{"compound": "Sc2PdAg", "space_group": "Fm-3m", "method": "r2SCAN meta-GGA", "unit cell volume (16 atoms) [Å³]": 302.4}
{"compound": "K2TcH9", "space_group": "R32", "method": "r2SCAN meta-GGA", "unit cell volume (hexagonal axes, Z = 3) [Å³]": 514.1}
{"compound": "Mo2Mn3Si", "space_group": "P63/mmc", "method": "r2SCAN meta-GGA", "unit cell volume (12 atoms) [Å³]": 155.5}
{"compound": "NaAgF3", "space_group": "Pm-3m", "method": "DFT (PBEsol)", "unit cell volume [Å³]": 77.81, "number of formula units Z": 1}